Simulation summary

ScB12/ZnO(0001) / r2SCAN / interface energy: -1.74 J m⁻²